Task: estimate the r2SCAN+U result for Sc4Np4O11 (space group Pm).
Answer: O 2p electron count per atom (filled states) 4.9 and normalized first moment of the occupied O 2p projected density of states about the VBM -5.39 eV

Task: estimate the r2SCAN+U result for BaLaMnO₄ (space group #62).
Answer: Mn 3d electron count per atom (filled states) 5.0, normalized first moment of the occupied Mn 3d projected density of states about the VBM -3.57 eV, O 2p electron count per atom (filled states) 5.0 and normalized first moment of the occupied O 2p projected density of states about the VBM -2.51 eV

Q: What does DFT-r2SCAN give for Ti₆Rh₅Ge (space group #71)?
A: The Ti 3d electron count per atom (filled states) is 2.8, the band center ε_3d − EF of occupied Ti states is -2.24 eV, the Rh 4d electron count per atom (filled states) is 8.3, the band center ε_4d − EF of occupied Rh states is -3.31 eV, the Ge 4s electron count per atom (filled states) is 1.4 and the band center ε_4s − EF of occupied Ge states is -9.68 eV.

Q: What does r2SCAN+rVV10 give for C₁₆H₁₂N₈Zn (space group #15)?
A: The Zn 3d electron count per atom (filled states) is 9.9, the normalized first moment of the occupied Zn 3d projected density of states about the VBM is -4.20 eV, the C 2p electron count per atom (filled states) is 2.7, the normalized first moment of the occupied C 2p projected density of states about the VBM is -4.63 eV, the N 2p electron count per atom (filled states) is 3.8 and the normalized first moment of the occupied N 2p projected density of states about the VBM is -3.56 eV.